Simulation summary

With r2SCAN+rVV10, we obtain for amorphous In60Al22Sn18 oxide (remark: a learned potential made the glass) a gravimetric density of 6.225 g/cm^3, a Young's modulus of elasticity of 117.092 GPa, an average number of nearest neighbors per cation of 5.487, a mean nearest-neighbour bond distance of 2.078 angstrom and a formation energy of -2.086 eV per atom.
Calculations on jarosite (KFe3(SO4)2(OH)6) with r2SCAN+U yield an EFG Vzz (H) of 3.82 ×10²¹ V/m², an asymmetry parameter of the electric field gradient at H of 0.06, a magnitude of e²qQ/h at the H site of 0.264 MHz, a highest pure quadrupole resonance frequency of hydrogen of 0.202 MHz, an EFG Vzz (S) of -1.72 ×10²¹ V/m² and an asymmetry parameter of the electric field gradient at S of 0.01.